Calculations on MgBe₂S₃ (space group Cc) with DFT (r2SCAN) yield a largest Pockels coefficient of 0.78 pm/V, a largest n3r of 7.61 pm/V and a largest n3r over the permittivity along the field of 1.01 pm/V.
Calculations on TiO(IO₃)₂ (space group Cmc2₁) with r2SCAN and r2SCAN+rVV10 yield a largest Pockels coefficient of 25.2 pm/V, a largest n3r of 305 pm/V and a largest n3r over the permittivity along the field of 13.5 pm/V.
Calculations on CaAlPO (space group Pmc21) with DFT (r2SCAN) yield a largest Pockels coefficient of 1.29 pm/V, a largest n3r of 13.6 pm/V and a largest n3r over the permittivity along the field of 1.66 pm/V.
Calculations on Zr₃WN₆ (space group Cmc2₁) with DFT (r2SCAN) yield a largest Pockels coefficient of 3.81 pm/V, a largest n3r of 95.6 pm/V and a largest n3r over the permittivity along the field of 3.37 pm/V.
Calculations on ZnInAlTe₃Se (space group P1) with r2SCAN and r2SCAN+rVV10 yield a largest Pockels coefficient of 6.30 pm/V, a largest n3r of 144 pm/V and a largest n3r over the permittivity along the field of 13.3 pm/V.
With DFT (r2SCAN), we obtain for Ta₂Ru₃Sn₂ (space group R3m) a largest Pockels coefficient of 2.32 pm/V, a largest n3r of 267 pm/V and a largest n3r over the permittivity along the field of 5.80 pm/V.
Calculations on Na₂ZnGe₂S₆ (space group Cc) with DFT (r2SCAN) yield a largest Pockels coefficient of 2.14 pm/V, a largest n3r of 19.3 pm/V and a largest n3r over the permittivity along the field of 2.49 pm/V.
Calculations on BaAg2SnSe3S (space group P1) with r2SCAN and r2SCAN+rVV10 yield a largest Pockels coefficient of 7.20 pm/V, a largest n3r of 128 pm/V and a largest n3r over the permittivity along the field of 9.72 pm/V.
Calculations on BiSiF₇ (space group P2₁) with DFT (r2SCAN) yield a largest Pockels coefficient of 2.11 pm/V, a largest n3r of 7.92 pm/V and a largest n3r over the permittivity along the field of 0.72 pm/V.
With DFT (r2SCAN), we obtain for GaAl₇N₈ (space group Cm) a largest Pockels coefficient of 2.07 pm/V, a largest n3r of 19.5 pm/V and a largest n3r over the permittivity along the field of 2.11 pm/V.
With r2SCAN and r2SCAN+rVV10, we obtain for 4H-cadmium bromide a largest Pockels coefficient of 0.32 pm/V, a largest n3r of 2.28 pm/V and a largest n3r over the permittivity along the field of 0.41 pm/V.
With r2SCAN and r2SCAN+rVV10, we obtain for Cd₂TeS (space group I4̄2d) a largest Pockels coefficient of 4.74 pm/V, a largest n3r of 80.6 pm/V and a largest n3r over the permittivity along the field of 7.96 pm/V.
With r2SCAN and r2SCAN+rVV10, we obtain for Cd2SeS (space group P-4m2) a largest Pockels coefficient of 3.98 pm/V, a largest n3r of 58.5 pm/V and a largest n3r over the permittivity along the field of 6.21 pm/V.
Calculations on La₃YSc₄O₁₂ (space group Pm) with DFT (r2SCAN) yield a largest Pockels coefficient of 0.75 pm/V, a largest n3r of 7.29 pm/V and a largest n3r over the permittivity along the field of 0.25 pm/V.
Calculations on La₂Ag₂O₂SeS (space group P4mm) with DFT (r2SCAN) yield a largest Pockels coefficient of 0.90 pm/V, a largest n3r of 14.0 pm/V and a largest n3r over the permittivity along the field of 0.88 pm/V.
Calculations on TaRuSb (space group F-43m) with DFT (r2SCAN) yield a largest Pockels coefficient of 1.77 pm/V, a largest n3r of 131 pm/V, a largest n3r over the permittivity along the field of 4.41 pm/V and a refractive index of 4.199.